Computed values

rigid-ion Morse (force field) gives Ca₄Sc₆O₁₃ (I4̄3m, No. 217) a cell volume V (46 atoms) of 870.6 Å³ and a volume per atom of 18.93 Å³.
GGA-PBE gives Cs₂Ag₂TiS₄ (P4₂/mcm, No. 132) a volume of the conventional unit cell (Z = 2) of 520.6 Å³.
r2SCAN+D4 gives ZnZrN2 (P3m1) a volume of the unit cell (Z = 2) of 104.6 Å³.
GGA-PBEsol predicts that NbP (I4₁md, No. 109) has a cell volume of 124.3 Å³ and a number of formula units Z of 4.
WC gives Nd2CuO4-type La₂PdO₄ a cell volume of 203.7 Å³ and a number of atoms in the cell of 14.
r²SCAN predicts that RbLuHfO₄ (P2/m, No. 10) has a unit cell volume (7 atoms) of 125.4 Å³ and a volume per atom of 17.92 Å³.
DFT-LDA gives ordered In₀.₅Al₀.₅As (P3m1, No. 156) a unit cell volume (8 atoms) of 199.1 Å³ and a volume per atom of 24.89 Å³.
DFT-LDA predicts that Li₄Mn₃NiO₈ (R3̄m, No. 166) (remark: not the ground state) has a unit cell volume (hexagonal axes) of 381.6 Å³ and a number of formula units Z of 3.